Calculated properties

| compound | symmetry | method | result |
|---|---|---|---|
| PbSi5C5Sn | P3m1, no. 156 | PBEsol | unit cell volume (12 atoms) 166.2 Å³ |
| Ta2O5 (tantalum oxide) | I4/mmm, no. 139 | MACE-MPA-0 (machine-learned potential) | volume of the unit cell 265.5 Å³; number of formula units Z 2 |
| intermetallic ZrMnPd6 | Fm-3m, no. 225 | r2SCAN | cell volume (Z = 4) 496.6 Å³ |
| Cu6Cl5I | Cmmm, no. 65 | PBEsol | conventional cell volume (Z = 2) 407.5 Å³ |
| HfV3C3Si | R3m, no. 160 | PBEsol | unit cell volume (hexagonal axes, 24 atoms) 263.1 Å³; volume per atom 10.96 Å³ |
| RbLiSnBr3Cl3 | P1, no. 1 | PBEsol | unit cell volume 286.0 Å³; number of formula units Z 1 |
| LaB4 (lanthanum boride) | P4/mbm, no. 127 | PBE0 | cell volume (20 atoms) 221.8 Å³ |
| RbLi3Br4 (rubidium lithium bromide) | I-42m, no. 121 | r2SCAN | volume of the unit cell 453.0 Å³; number of atoms in the cell 16 |
| intermetallic CoPd | R-3m, no. 166 | r2SCAN | unit cell volume (hexagonal axes) 156.8 Å³; number of atoms in the cell 12 |
| intermetallic LaZnAl | C2/m, no. 12 | r2SCAN | cell volume V 277.0 Å³; number of formula units Z 4 |
| LiMnScSe3 (lithium manganese scandium selenide) | P6322, no. 182 | r2SCAN+rVV10 | volume of the unit cell (12 atoms) 240.4 Å³ |
| TlOs2VO8 (thallium osmium vanadium oxide) | C2, no. 5 | r2SCAN | unit cell volume (Z = 6) 1036 Å³; volume per atom 14.39 Å³ |
| intermetallic W2Mo | Cmcm, no. 63 | r2SCAN | unit cell volume (12 atoms) 189.8 Å³ |
| intermetallic Ti2Pd2Au | Cmcm, no. 63 | r2SCAN | conventional cell volume 317.8 Å³; number of formula units Z 4; volume per atom 15.89 Å³ |
| intermetallic Cr2Ni3Zn | P4/mmm, no. 123 | MACE-MPA-0 (machine-learned potential) | conventional cell volume 138.0 Å³; number of atoms in the cell 12 |
| CsNaTe (cesium sodium telluride) | P4/nmm, no. 129 | PBEsol | volume of the unit cell 234.2 Å³; number of atoms in the cell 6 |
| C6H5NO3 | P21/m, no. 11 | rVV10 | unit cell volume 288.5 Å³; number of formula units Z 2 |
| Zn2GaSc3O8 | R-3m | WC | unit cell volume (hexagonal axes, 42 atoms) 483.5 Å³ |
| SrPbSi (strontium lead silicide) | Pnma, no. 62 | r2SCAN | volume of the conventional unit cell 345.8 Å³; number of atoms in the cell 12 |
| Bi2Sb2SeTe5 | C2/m | rev-vdW-DF2 | unit cell volume 658.3 Å³; number of formula units Z 2 |
| intermetallic Cs3Au3Bi2 | R-3m, no. 166 | r2SCAN+rVV10 | cell volume (hexagonal axes, 24 atoms) 882.2 Å³; volume per atom 36.76 Å³ |
| Sr2Cr3O3S2 | Pbam | PET-OMat-S (machine-learned potential) | cell volume V 326.8 Å³; number of formula units Z 2 |
| YScAu2Si2 | P3m1 | mBEEF | volume of the unit cell 113.1 Å³; number of atoms in the cell 6 |
| Ba6Bi6O17 | Immm | r2SCAN | unit cell volume 1005 Å³; number of atoms in the cell 58 |
| SnSi3C2Ge2 | Pmm2, no. 25 | PBEsol | cell volume V 130.6 Å³; number of atoms in the cell 8; volume per atom 16.33 Å³ |
| tetragonal YOCl | P4/nmm | PBEsol | cell volume V (6 atoms) 98.33 Å³; volume per atom 16.39 Å³ |
| alpha-Sn | Fd-3m | PET-OMAD-S (machine-learned potential) | volume of the conventional unit cell 278.3 Å³; number of atoms in the cell 8; volume per atom 34.79 Å³ |
| TiAsO3 | C2, no. 5 | r2SCAN+U+rVV10 | volume of the unit cell 1619 Å³; number of formula units Z 24 |
| HfTiPt9In | I4/mmm | PBEsol | unit cell volume (48 atoms) 743.6 Å³ |
| LaPd2Si2 | I4/mmm | r2SCAN | conventional cell volume 183.6 Å³; number of formula units Z 2; volume per atom 18.36 Å³ |
| U2Ir2Tl | P4/mbm | PBEsol | cell volume V (10 atoms) 202.3 Å³ |
| CuMnO2 (copper manganese oxide) | P-1, no. 2 | PBEsol | volume of the conventional unit cell (4 atoms) 44.66 Å³ |